DFT results

Calculations on BeLi₂GeS₄ in I4̄2m with r2SCAN yield a formation energy from the elements of -1.0 eV atom⁻¹. With HSE06, we obtain for Al on Hf's site next to Sc on Hf's site in HfZrO4 in Pc (an ordered alloy) (remark: the host may rearrange around Al_Hf–Sc_Hf(+1); shallow levels aren't counted) a highest stable q of 1 e. Calculations on holes in Sr3GeN3 in R-3 with r2SCAN + SOC (remark: The undoped crystal's own electrons and holes change the coefficient by 10 μV/K or more up to 10¹⁹ per cm³ at 600 K and up to 10²⁰ at 900 K, and the second set's often at heavier doping and lower temperature too. Those values, of which some even have their sign reversed, hang on the gap, and on giving electrons and holes the same relaxation time. r2SCAN usually makes a gap too narrow. HSE06 gives these bands a gap of 0.79 eV) yield a Seebeck coefficient S at T = 600 K and doping concentration 1e+18 cm⁻³ of 67 uV/K, a Seebeck coefficient S at T = 600 K and doping concentration 1e+19 cm⁻³ of 412 uV/K, a Seebeck coefficient S at T = 600 K and doping concentration 1e+20 cm⁻³ of 288 uV/K and a Seebeck coefficient S at T = 600 K and doping concentration 1e+21 cm⁻³ of 108 uV/K. With r2SCAN, we obtain for a CuNiSc₂(211) slab in Pm3̄m (spin-unpolarized) a surface energy of 1.6 J m⁻². Calculations on BaNa₂Si₂O₆ in P2₁ with r2SCAN yield a density of 3.60 g/cm^3, an energy relative to the most stable decomposition products of 8 meV atom⁻¹ and a cohesion energy of 5.64 eV atom⁻¹. Calculations on a SnZnLi₂S₄(001) slab in I4̄2m with r2SCAN+rVV10 yield a valence band maximum below the vacuum level of 4.7 eV. Calculations on W3Ni2Al3 in P-62m with PBEsol+DMFT yield a calculated bandgap of 0.0 eV. Calculations on the O interstitial in β-Si₃N₄ with HSE06 (remark: the host may rearrange around O_i(-2)) yield a transition level (0/-2) above E_v of 2.48 eV and a transition level (0/-2) below E_c of 3.30 eV. Experiment gives Tl2O3 (Ia-3) a formation enthalpy of -390.6 kJ/mol (298 K). Calculations on Tl2O3 in Ia-3 with rVV10 yield a formation energy from the elements of -0.8 eV atom⁻¹. With r2SCAN, we obtain for In₃AuCa₂ in Pmm2 a L* (CIELAB colour) of 82, an a* value of 3, a CIE 1976 b* coordinate of 12 and a CIELAB chroma C* of 13. With r2SCAN with HSE06 band edges, we obtain for the H interstitial in TaYBa₂O₆ in I4/m a transition level (+1/-1) above E_v of 4.01 eV and a transition level (+1/-1) below E_c of 1.06 eV. Calculations on Ru3Ni3GeSi5 in P4mm with r2SCAN-L yield a formation energy from the elements of -0.3 eV atom⁻¹. Calculations on Al₃GaInN₅ in Imm2 with PBEsol yield a lowest ω_opt(Γ) (< 0 if imaginary) of 105.8 cm^-1, a one-third of the trace of the high-frequency dielectric tensor of 5.496 and a mean long-wavelength refractive index of 2.344. With r2SCAN+rVV10, we obtain for non-crystalline Zn₀.₃₇In₀.₃₅Si₀.₂₈O₁.₄₅ (remark: a learned potential made the glass) a density of 5.156 g/cm^3, an elastic modulus of 91.628 GPa, a mean coordination of the cations of 4.638, an average distance between bonded atoms of 1.972 angstrom and a formation energy of -2.114 eV atom⁻¹. Calculations on P-4m2 InGaP2(100) [zincblende (110)] on P4/nmm LaOBr(001) with r2SCAN+rVV10 with HSE06 band edges yield a valence-band edge of InGaP₂ above that of LaOBr of 2.42 eV and a conduction-band edge of InGaP₂ above that of LaOBr of -0.825 eV. Calculations on SbAsO₄ in I4₁/a with HSE06 yield a lowest ω_opt(Γ) (< 0 if imaginary) of -101.0 cm^-1. With r2SCAN, we obtain for Y3ZrAl8 in P3m1 an imaginary part of the interband dielectric function at 3 eV of 20 and an imaginary part of the interband dielectric function at 5 eV of 8.9. Calculations on HoNiPb5 in Cmcm with r2SCAN yield a formation energy from the elements of -0.1 eV atom⁻¹. With HSE06, we obtain for Ta4C2SiGe in P-6m2 a formation energy from the elements of -0.6 eV atom⁻¹. Calculations on W₂TaNbSi₂ in Fmm2 (with the lattice vectors of HfTaW₂Si₂) with PBEsol (remark: without LO-TO splitting) yield a top zone-centre optical mode of 445 cm^-1. Calculations on Mg₂Dy₁₅I₁₅Cl₃₂ in P1 with optB86b-vdW (remark: 4f moments left out) yield a magnetic moment per atom of 0.0 μ_B/atom. With HSE06, we obtain for Si₄B₃₀As₄P in P1̄ a calculated bandgap of 3.2 eV. With r2SCAN, we obtain for Al₂Ga₆Ca in Immm a reflectance dip wavelength of 720 nm and a reflectance R(λ_dip) of 65 %. With r2SCAN+rVV10, we obtain for Bi₃Te₂Cl₁₀ in P1̄ a valence-band density-of-states effective mass of 5.3 m0, a VB effective density of states at room temperature of 3e+20 cm^-3 and a VB1–VB2 splitting of 0.21 eV.